DFT results

formula & space group & functional & result \\
\hline
Rb2TaCl6 & Fm-3m & DFT (PBEsol) & unit cell volume 983.1 Å³; number of atoms in the cell 36 \\
ThBeC & P63/mmc & r²SCAN+rVV10 & unit cell volume (Z = 2) 81.30 Å³ \\
Ba3AlSn2O9 & P-3m1 & DFT (r2SCAN) & unit cell volume (Z = 1) 201.2 Å³ \\
NaCo3O6 & C2 & r²SCAN+U & unit cell volume 227.2 Å³; number of atoms in the cell 20 \\
Lu2InH2 & I4/mmm & DFT (r2SCAN) & unit cell volume 160.3 Å³; number of atoms in the cell 10 \\
KClO4 & Pnma & DFT (r2SCAN) & unit cell volume 358.6 Å³; number of formula units Z 4 \\
TlCuAu4S3 & Cc & r²SCAN+rVV10 & unit cell volume 760.3 Å³; number of formula units Z 4 \\
Pd2AuAg2In2 & C2/m & DFT (r2SCAN) & unit cell volume 248.6 Å³; number of atoms in the cell 14 \\